Computed values

formula	symmetry	theory	result
orthorhombic BaSr2InGaSn2	Imm2	MACE-MPA-0 (machine-learned potential)	conventional cell volume (Z = 2) 477.5 Å³
HgCl2	P63/mmc	HSE06+D3	unit cell volume 216.4 Å³; number of atoms in the cell 6
rhombohedral ZrSi5C4Ge2	R3	r2SCAN	conventional cell volume (hexagonal axes, 36 atoms) 505.5 Å³; volume per atom 14.04 Å³
monoclinic La4NiSn	P2_1/m	r2SCAN	conventional cell volume 371.9 Å³; number of formula units Z 2